formula	symmetry	case	theory	remark	result	observed
tetragonal CePt2AlSi	P4/nmm	-	r2SCAN	-	mean Bader charge (Ce) 1.63 e; mean Bader charge (Pt) -2.14 e; mean Bader charge (Al) 1.80 e; mean Bader charge (Si) 0.85 e	-
Cs2CdNp2S6	C2/m	-	r2SCAN+rVV10	-	electrons per atom (filled shells, Cs 5p) 6.0; band centre from the valence band top (filled shells, Cs 5p) -8.26 eV; electrons per atom (filled shells, Cd 4d) 10; band centre from the valence band top (filled shells, Cd 4d) -7.83 eV; electrons per atom (filled shells, Np 6d) 2.3; electrons per atom (filled shells, Np 5f) 3.9	-
Zn2TeS	Cm	-	AMSET without the carriers' screening of phonons (r2SCAN's bands fitted to HSE06's, with spin-orbit coupling)	-	mobility of holes at 600 K by AMSET 21 cm²/(V s); peak power factor with holes at 600 K by AMSET 11.1 μW/(cm K²); Seebeck coefficient with 10¹⁹ holes per cm³ at 600 K by AMSET 390 μV/K; peak figure of merit with holes at 600 K for an assumed lattice 0.48; mobility of holes at 600 K by AMSET along the second-best axis 7 cm²/(V s); rate at which polar phonons scatter holes in the pure crystal at 600 K 153.1 per ps	-
monoclinic Sr2Ni(BO3)2	C2/m	600 K	r2SCAN+U	-	lattice thermal conductivity 2.1 W/(m K); isotopically pure lattice thermal conductivity 2.2 W/(m K); lattice thermal conductivity in 100 nm grains 1.9 W/(m K); lattice thermal diffusivity 0.67 mm²/s; isochoric heat capacity 3.20 MJ/(m³ K); heat capacity weighted anharmonic linewidth percent of frequency 4.8	-
triclinic C16H28CuN4O14	P-1	-	r2SCAN+rVV10	-	field gradient Vzz (Cu) -12.7 ×10²¹ V/m²; field gradient's asymmetry (Cu) 0.06; quadrupole coupling size (Cu) 67.5 MHz; highest NQR line (Cu) 33.8 MHz	-
InGaSb2	P-4m2	+5.4% shear strain between [110] and [001]	HSE06	-	calculated smallest direct gap 0.190 eV	unstrained Ga0.5In0.5Sb (alloy, F-43m): band gap 0.34 eV
F-43m AlSb(110) on Ia-3 Gd2O3(110)	-	-	r2SCAN+rVV10 with HSE06 band edges	4f levels left out	valence offset (film less substrate) 3.15 eV; conduction offset (film less substrate) -0.687 eV	-
orthorhombic CH2ClI	Pna2_1	under 2 GPa	PBEsol+D3(BJ)	-	calculated band gap 3.12 eV	-
pyrochlore Bi2Sn2O7	Fd-3m	-	HSE06	-	electronic permittivity 5.11; refractive index 2.26; birefringence 0.000; reflectance below the gap 0.149; electronic polarisability 20.7 Å³ per formula unit	-
orthorhombic Rb2AlH2F3	Cmmm	-	r2SCAN	-	hole mass (along c) 1.8 m_e; hole mass (along b) 5.1 m_e; hole mass (along a) 6.2 m_e	-
monoclinic Cs2Y2Sb2Se9	C2/m	-	HSE06	-	calculated band gap 1.46 eV	-
monoclinic Sr8Fe2Ru2O13	C2/m	-	r2SCAN+U	-	isochoric specific heat at 298 K 0.431 J/(g K)	-
tetragonal Hf4CoAl	I422	-	HSE06	-	formation energy -0.07 eV/atom	-
tetragonal Rb2TcBr2Cl4	I4/mmm	-	r2SCAN + spin-orbit coupling	-	orbital moments (spins along c, Cl) 0.004 μB; orbital moments (spins along a, Br) 0.001 μB; orbital moments (spins along a, Cl) 0.002 μB	-
TiW	P21/m	-	r2SCAN	-	mean Bader basin volume (Ti) 11.5 Å³; mean Bader basin volume (W) 20.7 Å³	-
La3PdGa3Ge2	P-62m	-	r2SCAN	-	permittivity at 633 nm (ε1) 3.9; permittivity at 633 nm (ε2) 29	-
rhombohedral Li7AmO6	R3	-	r2SCAN	-	mean Bader basin volume (Li) 3.0 Å³; mean Bader basin volume (Am) 14.6 Å³; mean Bader basin volume (O) 17.2 Å³	-
orthorhombic YAgZn3	Cmcm	-	r2SCAN	-	unscreened plasma energy of free electrons 4.95 eV; least unscreened plasma energy over polarisations 4.41 eV; lowest plasmon 11.84 eV; plasmonic quality −ε1/ε2 at 633 nm 1.3; sunlight absorbed by an opaque piece 31 %; daylight through a 10 nm film 44 %	-
tetragonal Ti3FeNi12	P4/mmm	-	r2SCAN	-	volume 11.3 Å³/atom	-
monoclinic CrSbSe4	C2/m	-	r2SCAN+rVV10	-	field gradient Vzz (Cr) 0.85 ×10²¹ V/m²; field gradient's asymmetry (Cr) 0.73; quadrupole coupling size (Cr) 3.08 MHz; highest NQR line (Cr) 1.67 MHz; field gradient Vzz (Sb) -4.51 ×10²¹ V/m²; field gradient's asymmetry (Sb) 0.36	-
orthorhombic RbSrBr2Cl	Cmcm	-	r2SCAN+rVV10	-	energy above hull 19 meV/atom; cohesive energy 3.81 eV/atom; density 3.56 g/cm³	-
hexagonal ZrCu5	P6/mmm	Mo-on-Zr substitution (MoZr), 1 out of 6	PBEsol	-	density of states within about 0.4 eV of the Fermi level 0.694 states/eV per atom	-
cubic double perovskite Sr2CrNbO6	-	(100)-oriented surface, CrNbO4 termination above Sr2O2, from the bulk band edges	r2SCAN+U	-	surface electron affinity 2.99 eV	-
Po3Br	P-1	-	r2SCAN+rVV10	-	states at the Fermi level per eV per atom of its element (Po 6p) 0.044; states at the Fermi level per eV per atom of its element (Br 4p) 0.008	-